compound, symmetry, theory, remark, result
tetragonal Ga₂LiNaTe₄, I-4, PBEsol, -, unit cell volume 506.3 Å³; number of formula units Z 2
trigonal CdLiI₃, P3m1, vdW-DF3-opt2, -, volume of the unit cell 170.1 Å³; number of atoms in the cell 5
orthorhombic Ga₃InAsSb₃, Amm2, HSE06, -, cell volume 460.5 Å³; number of formula units Z 2
monoclinic Ir₂Sr₂Ge₂B, C2/m, r²SCAN, -, unit cell volume 293.6 Å³; number of atoms in the cell 14
monoclinic KHS, P2₁/m, MACE-MPA-0 (machine-learned potential), -, cell volume V (6 atoms) 145.3 Å³
monoclinic Ga₂Ir₄TmB, P2/m, r²SCAN, -, unit cell volume 226.2 Å³; number of formula units Z 2; volume per atom 14.14 Å³
tetragonal FeRbCl₃, I4/mcm, r²SCAN, -, cell volume V 486.4 Å³; number of formula units Z 4
orthorhombic GaCuPt₂, Pmmn, r²SCAN, -, unit cell volume 111.7 Å³; number of formula units Z 2; volume per atom 13.96 Å³
monoclinic AuCuO₂, P2₁/c, r²SCAN, -, unit cell volume (Z = 2) 97.28 Å³
trigonal ordered InAs₀.₅Sb₀.₅, P3m1, r²SCAN, -, cell volume V 127.3 Å³; number of atoms in the cell 4; volume per atom 31.82 Å³
TaNb10, C2/m, PBEsol, -, cell volume V 385.5 Å³; number of atoms in the cell 22
rhombohedral RhCu₂Cl₆, R-3, r2SCAN+D3(BJ), -, unit cell volume (hexagonal axes) 559.4 Å³; number of atoms in the cell 27
monoclinic ordered In₀.₅Ga₀.₅Te, Cm, r²SCAN, -, conventional cell volume 830.4 Å³; number of atoms in the cell 24
hexagonal InFeCa, P-62m, r²SCAN, -, cell volume V (9 atoms) 206.8 Å³
monoclinic KHS₃, P2₁, r2SCAN+rVV10, -, conventional cell volume 221.2 Å³; number of atoms in the cell 10
hexagonal InZr₃, P6₃/mmc, AM05, -, unit cell volume 173.3 Å³; number of atoms in the cell 8
TiCu, P-6m2, EAM (force field), doubtful: it relaxed to a cell whose proportions differ from the given one's by over 8%, volume of the conventional unit cell (Z = 1) 30.13 Å³
orthorhombic V₂LiI₆, Fdd2, r2SCAN+rVV10, -, cell volume V (Z = 8) 2319 Å³
zinc-blende CdTe, F-43m, LDA, -, unit cell volume (Z = 4) 268.4 Å³
tetragonal AlKSe₂, I-42d, r²SCAN, -, cell volume 458.6 Å³; number of atoms in the cell 16
monoclinic Zr₂USr₃N₆, C2/m, r²SCAN, -, volume of the conventional unit cell 361.2 Å³; number of formula units Z 2; volume per atom 15.05 Å³
trigonal GaInSeS, P-3m1, HSE06+D3, -, cell volume V 196.2 Å³; number of formula units Z 2; volume per atom 24.52 Å³
monoclinic TlSr₇Ag₈SiO₃₂As₇, Cm, r2SCANh, -, conventional cell volume 1620 Å³; number of formula units Z 2
tetragonal CuPbOF, P4/nmm, revPBE, -, unit cell volume (8 atoms) 118.3 Å³